First-principles data

AlCuPt in C2/m
functional: r2SCAN
DOS at the Fermi level: 0.34 per eV per atom

Zr₃O₃N₂ in Cm, Cl-on-O substitution (Cl_O), Wyckoff site 2a, x = 0.9, y = 0, z = 0.55
functional: HSE06
trap level E_t − E_v (0/+1): 3.48 eV
trap depth E_c − E_t (0/+1): 0.40 eV
trap level E_t − E_v (-1/0): 3.72 eV
trap depth E_c − E_t (-1/0): 0.16 eV